{"compound": "Hf3O3N2", "space_group": "Cmcm", "system": "Cr on Hf's site, site 8f at 0 0.14 0.56", "method": "r²SCAN with HSE06 band edges", "FWHM at 300 K of the luminescence from electron capture by a centre of charge 0 [eV]": 0.67}
{"compound": "orthorhombic Ta2Ni3S8", "space_group": "#55", "system": "point defect S(i)", "method": "r²SCAN with HSE06 band edges", "emission linewidth at 300 K for hole capture by the +1 charge state [eV]": 0.25}
{"compound": "tetragonal KBi4F13", "space_group": "#82", "system": "point defect V(K)", "method": "r²SCAN with HSE06 band edges", "remark": "further charges may be stable", "FWHM at 300 K of the luminescence from electron capture by a centre of charge 0 [eV]": 0.98}
{"compound": "trigonal Li2Pt(IO3)6", "space_group": "#143", "system": "point defect Mg(Li), site 1a at 0 0 0", "method": "r²SCAN with HSE06 band edges", "emission linewidth at 300 K for hole capture by the 0 charge state [eV]": 0.64}
{"compound": "hexagonal Li2O2", "space_group": "#189", "system": "point defect Cl(O), site 2e at 0 0 0.31", "method": "r²SCAN with HSE06 band edges", "FWHM at 300 K of the luminescence from electron capture by a centre of charge 0 [eV]": 0.87}
{"compound": "zircon-type LuVO4", "system": "point defect Mo(V)", "method": "r²SCAN with HSE06 band edges", "remark": "further charges may be stable", "emission linewidth at 300 K for hole capture by the 0 charge state [eV]": 0.70}
{"compound": "tetragonal ordered Cd0.5Zn0.5S", "space_group": "#115", "system": "point defect N(S)", "method": "r²SCAN with HSE06 band edges", "FWHM at 300 K of the luminescence from electron capture by a centre of charge 0 [eV]": 0.30}
{"compound": "tetragonal Ba2ScO3F", "space_group": "#107", "system": "point defect Cl(O), site 2a at 0 0 0.48", "method": "r²SCAN with HSE06 band edges", "remark": "further charges may be stable", "emission linewidth at 300 K for hole capture by the 0 charge state [eV]": 0.60}
{"compound": "triclinic CaMgP2O7", "space_group": "#2", "system": "point defect V(Ca)", "method": "r²SCAN with HSE06 band edges", "FWHM at 300 K of the luminescence from electron capture by a centre of charge -1 [eV]": 0.90}
{"compound": "triclinic Al17O21N3", "space_group": "#1", "system": "point defect Fe(Al), site 1a at 0.0 1.0 0.51", "method": "r²SCAN with HSE06 band edges", "FWHM at 300 K of the luminescence from electron capture by a centre of charge 0 [eV]": 0.71}
{"compound": "rhombohedral BaTiO3", "space_group": "#160", "system": "point defect Ru(Ti)", "method": "r²SCAN with HSE06 band edges", "remark": "further charges may be stable", "emission linewidth at 300 K for hole capture by the 0 charge state [eV]": 0.61}
{"compound": "rhombohedral ordered ZnSe0.25S0.75", "space_group": "#160", "system": "point defect V(S), site 3a at 0 0 0.56", "method": "r²SCAN with HSE06 band edges", "remark": "further charges may be stable", "emission linewidth at 300 K for hole capture by the +1 charge state [eV]": 0.56}
{"compound": "cubic CaTe2", "space_group": "#205", "system": "point defect O(Te)", "method": "r²SCAN+rVV10 with HSE06 band edges", "emission linewidth at 300 K for hole capture by the -2 charge state [eV]": 0.37}
{"compound": "monoclinic RuSbS", "space_group": "#14", "system": "point defect Br(S)", "method": "r²SCAN with HSE06 band edges", "emission linewidth at 300 K for hole capture by the 0 charge state [eV]": 0.24}
{"compound": "Ca2HfO4", "space_group": "Pbam", "system": "Ca vacancy", "method": "r²SCAN with HSE06 band edges", "FWHM at 300 K of the luminescence from electron capture by a centre of charge -1 [eV]": 0.66}
{"compound": "trigonal Ba2CaTe3", "space_group": "#164", "system": "point defect N(Te), site 2d at 1/3 2/3 0.86", "method": "r²SCAN+rVV10 with HSE06 band edges", "FWHM at 300 K of the luminescence from electron capture by a centre of charge 0 [eV]": 0.43}
{"compound": "SrZnSn(PO4)2", "space_group": "P-1", "system": "In on Sn's site", "method": "r²SCAN with HSE06 band edges", "FWHM at 300 K of the luminescence from electron capture by a centre of charge 0 [eV]": 0.73}
{"compound": "tetragonal Rb5LiO2Te", "space_group": "#123", "system": "point defect V(Te)", "method": "r²SCAN+rVV10 with HSE06 band edges", "remark": "further charges may be stable", "FWHM at 300 K of the luminescence from electron capture by a centre of charge +2 [eV]": 0.38}
{"compound": "CaZnO2", "space_group": "Pna21", "system": "Ca vacancy", "method": "r²SCAN with HSE06 band edges", "FWHM at 300 K of the luminescence from electron capture by a centre of charge -1 [eV]": 0.56}
{"compound": "orthorhombic Ca2Al2O5", "space_group": "#69", "system": "point defect F(O), site 8f at 0.25 0.25 0.25", "method": "r²SCAN with HSE06 band edges", "remark": "further charges may be stable", "emission linewidth at 300 K for hole capture by the -1 charge state [eV]": 0.79}
{"compound": "cubic K2LiGaF6", "space_group": "#225", "system": "point defect Li(K)", "method": "r²SCAN with HSE06 band edges", "FWHM at 300 K of the luminescence from electron capture by a centre of charge +1 [eV]": 1.12}
{"compound": "SrIn2S4", "space_group": "Fddd", "system": "interstitial In", "method": "r²SCAN+rVV10 with HSE06 band edges", "remark": "further charges may be stable", "FWHM at 300 K of the luminescence from electron capture by a centre of charge +2 [eV]": 0.47}
{"compound": "zinc-blende CdTe", "space_group": "#216", "system": "point defect Ti(i)", "method": "HSE06", "remark": "further charges may be stable", "emission linewidth at 300 K for hole capture by the +1 charge state [eV]": 0.25}
{"compound": "MgCdTe2", "space_group": "Cm", "system": "Te on Cd's site, site 2a at 0.75 0 0.25", "method": "r²SCAN+rVV10 with HSE06 band edges", "emission linewidth at 300 K for hole capture by the -1 charge state [eV]": 0.50}